We ran DFT-HSE06 on NaCaSb (space group F-43m) and found that its volume of the conventional unit cell (Z = 4) is 401.1 Å³ and its volume per atom is 33.43 Å³.
When Be2LaScO5 (space group Cc, No. 9) is calculated with DFT-PBEsol, the volume of the conventional unit cell (Z = 4) is 393.2 Å³.
When NaCl-type tin antimonide is calculated with PBE+rVV10L, the volume of the conventional unit cell (Z = 4) is 233.0 Å³.
We ran DFT-r2SCAN on Mg3Rh4Ge (space group I4/mmm, No. 139) and found that its volume of the conventional unit cell (16 atoms) is 227.8 Å³.